Q: What does r²SCAN give for LiSr2Pd4As3 in P-4m2?
A: The interband ε2 (0.5 eV) is 43, the interband ε2 (0.75 eV) is 30, the interband ε2 (1 eV) is 20, the interband ε2 (1.25 eV) is 19, the interband ε2 (1.5 eV) is 16 and the interband ε2 (2 eV) is 9.3.

Task: estimate the r²SCAN result for LiBAs in P-3m1, No. 164.
Answer: density 3.69 g/cm³, energy above competing phases 322 meV/atom and cohesive energy 3.68 eV/atom

Q: What does r²SCAN give for the zirconium tungsten aluminum carbide ZrW2AlC2 in P6_3/mmc, No. 194?
A: The shear modulus is 121 GPa and the Young's modulus is 310 GPa.

Task: estimate the r²SCAN result for Mg2Pd3Ga9 intermetallic in C2/c, No. 15.
Answer: plasma frequency 4.13 eV, rms Fermi velocity 6.27 ×10⁵ m/s, resistivity times mean free path 19.5 ×10⁻¹⁶ Ω m², lowest plasma frequency 3.63 eV, highest plasma frequency 4.58 eV and resistivity times mean free path along best axis 16.7 ×10⁻¹⁶ Ω m²

Task: estimate the r²SCAN result for Th2N2S in P-3m1.
Answer: highest polar longitudinal frequency 609 cm-1

Q: What does r²SCAN + spin-orbit coupling give for Hf3Fe2Ag in P4/mmm?
A: The orbital moments (spins along c, Fe) is 0.032 μB.

Task: estimate the r²SCAN+U result for CeCmZr2O7 in Imma, No. 74.
Answer: energy above hull 0.0 meV/atom, density 7.36 g/cm³ and net moment 0.00 μB per formula unit

Task: estimate the r²SCAN result for the scandium iron phosphide ScFeP in P2_1/m, No. 11.
Answer: volume 14.4 Å³/atom